Calculated properties

According to HSE06 with spin–orbit coupling, hole carriers in monoclinic Cu<sub>2</sub>Se<sub>2</sub>SnTe<sub>2</sub>Zn (space group C2) has a Seebeck coefficient at 300 K (doping 1e+18 per cm³) of 421 μV/K, a Seebeck coefficient at 300 K (doping 1e+19 per cm³) of 236 μV/K, a Seebeck coefficient at 300 K (doping 1e+20 per cm³) of 100 μV/K and a Seebeck coefficient at 300 K (doping 1e+21 per cm³) of 37 μV/K.